DFT-PBE predicts that LaNi<sub>9</sub>Si<sub>2</sub> in I4<sub>1</sub>/amd, no. 141 has a net moment per formula unit of 0.00 μB.